According to r2SCAN with independent particles and rev-vdW-DF2's gap, InGaSeS in P-3m1 has an IPA optical dielectric constant of 8.41 and a spread of the absorption onset energy E<sub>onset</sub> between polarisations of 1.18 eV.

According to r2SCAN+rVV10 with independent particles and HSE06's gap, rhombohedral Li4 Sb2 Sr1 in #166 has an IPA optical dielectric constant of 8.12, a spread of the absorption onset energy E<sub>onset</sub> between polarisations of 0.07 eV, a theoretical maximum solar cell efficiency for a film 500 nm thick of 6.8 % and an absorption coefficient at 589 nm of 0.03 per μm.

At the r2SCAN with independent particles and vdW-DF-cx's gap level, orthorhombic Ba1 Hg1 S1 Te1 in #36 shows an IPA optical dielectric constant of 9.49 and a spread of the absorption onset energy E<sub>onset</sub> between polarisations of 0.59 eV.

At the r2SCAN with independent particles and HSE06's gap level, triclinic Ag2 O7 W2 in #2 shows an IPA optical dielectric constant of 4.82, an Abbe number of 20.4, a spread of the absorption onset energy E<sub>onset</sub> between polarisations of 0.19 eV and an absorption coefficient at 589 nm of 0.00 per μm.